DFT results

Oxygen replacing sulfur (O(S)) in IrPS (P213, no. 198) (under the most favorable growth conditions for the defect) was studied in r²SCAN with HSE06 band edges, where its E_form (EF at midgap) equals 0.92 eV.
A vacancy on the boron sublattice (V(B)) in BaB2Se4 (Cccm, no. 66) (under the most favorable growth conditions for the defect) was studied in r²SCAN+rVV10 with HSE06 band edges, where its E_form (EF at midgap) equals 1.56 eV.
Within r²SCAN with HSE06 band edges, an interstitial lithium atom (Li(i)) in epsilon-bismuth oxide (under the most favorable growth conditions for the defect) is found to have an E_form (EF at midgap) of 0.19 eV.
Interstitial O in Ga3AlO6 (R-3) (in the growth that favours it most) was studied in r²SCAN with HSE06 band edges, where its E_form (EF at midgap) equals 4.38 eV.
A vacancy on the phosphorus sublattice (V(P)) in zinc tetraphosphide (P41212, no. 92) (8b lattice site, (x, y, z) = (0.01, 0.9, 0.13), growth limit where this defect forms most easily) was studied in r²SCAN with HSE06 band edges (remark: further charges may be stable), where its E_form (EF at midgap) equals 0.97 eV.
N vacancy in C9H5N3 (P21/c) (site 4e at 0.38 0.04 0.66, in equilibrium with the phases into which the crystal would decompose) was studied in r²SCAN+rVV10 with HSE06 band edges, where its E_form (EF at midgap) equals 0.90 eV.
Within r²SCAN+rVV10 with HSE06 band edges, oxygen replacing tellurium (O(Te)) in zinc telluride (under the most favorable growth conditions for the defect) is found to have an E_form (EF at midgap) of 1.78 eV.
Within r²SCAN+rVV10 with HSE06 band edges, F on Se's site in Ba3InSe4Br (I4/mcm) (in the growth that favours it most) (remark: further charges may be stable) is found to have an E_form (EF at midgap) of 1.36 eV.
Within r²SCAN with HSE06 band edges, yttrium replacing strontium (Y(Sr)) in rock-salt strontium oxide (under the most favorable growth conditions for the defect) (remark: further charges may be stable) is found to have an E_form (EF at midgap) of -1.53 eV.
Lanthanum replacing calcium (La(Ca)) in CaAl2O(BO3)2 (R-3c, no. 167) (under the most favorable growth conditions for the defect) was studied in r²SCAN with HSE06 band edges, where its E_form (EF at midgap) equals 0.15 eV.
Sb vacancy in La3SbO3 (C2/m) (in the growth that favours it most) was studied in r²SCAN with HSE06 band edges, where its E_form (EF at midgap) equals 0.76 eV.
Within r²SCAN with HSE06 band edges, nitrogen replacing phosphorus (N(P)) in BaP8 (P-1, no. 2) (2i site, fractional coordinates 0.1, 0.38, 0.67, growth regime where this defect forms most readily) is found to have an E_form (EF at midgap) of 1.17 eV.
Ta on Bi's site in BiSbTe3 (P2/m) (in the growth that favours it most) was studied in r²SCAN+rVV10 with HSE06 band edges (remark: further charges may be stable), where its E_form (EF at midgap) equals 1.12 eV.
Within r²SCAN with HSE06 band edges, antisite sodium on the gallium sublattice (Na(Ga)) in Na8Ga2O7 (P21/c, no. 14) (4e site at (0.19, 0.72, 0.15), most favorable growth conditions for the defect) (remark: further charges may be stable) is found to have an E_form (EF at midgap) of 1.42 eV.
Within r²SCAN with HSE06 band edges, a vacancy on the arsenic sublattice (V(As)) in ordered TiRhSb0.5As0.5 (Pm, no. 6) (1b lattice site, (x, y, z) = (0.62, 0.5, 0.37), growth limit where this defect forms most easily) (remark: further charges may be stable) is found to have an E_form (EF at midgap) of 3.50 eV.
Within r²SCAN+rVV10 with HSE06 band edges, antimony replacing tellurium (Sb(Te)) in wurtzite magnesium telluride (P63mc, no. 186) (under the most favorable growth conditions for the defect) is found to have an E_form (EF at midgap) of 0.80 eV.